Crystal & Space group & Functional & Result \\
\hline
CoWP₂ & P6₃/mmc & r2SCAN+rVV10 & volume of the conventional unit cell 103.8 Å³; number of atoms in the cell 8 \\
BaMg₂As₂ & I4/mmm & PBEsol & volume of the conventional unit cell (10 atoms) 250.3 Å³ \\
CsHg & P1̄ & HSE06 & volume of the conventional unit cell 422.7 Å³; number of formula units Z 4 \\
In₇P₆As & R3m & PBEsol & volume of the conventional unit cell (hexagonal axes) 1082 Å³; number of atoms in the cell 42 \\
Ba₂WP₃ & P1̄ & r2SCAN & volume of the conventional unit cell (Z = 2) 352.0 Å³ \\
TaCl4 & C2/m & rev-vdW-DF2 & volume of the conventional unit cell 488.4 Å³; number of formula units Z 4 \\
BaRu₂O₈ & Fddd & r2SCAN & volume of the conventional unit cell (Z = 8) 1390 Å³; volume per atom 15.80 Å³ \\
AgCuCdSnSeS3 & P1 & r2SCAN & volume of the conventional unit cell (Z = 1) 188.7 Å³ \\
TaGe & P6₃/mmc & PBEsol & volume of the conventional unit cell 86.25 Å³; number of formula units Z 2; volume per atom 21.56 Å³ \\
ordered Hf₀.₅Zr₀.₅GeO₄ & I4̄m2 & PBE & volume of the conventional unit cell 289.7 Å³; number of atoms in the cell 24 \\
Na₄SrTe₂F₂ & P4/mmm & PET-MAD-S 1.6+D3(BJ) (machine-learned potential) & volume of the conventional unit cell 267.5 Å³; number of formula units Z 1 \\
ordered AuInS₁.₅Se₀.₅ & C2 & PBEsol & volume of the conventional unit cell 380.7 Å³; number of atoms in the cell 16; volume per atom 23.79 Å³ \\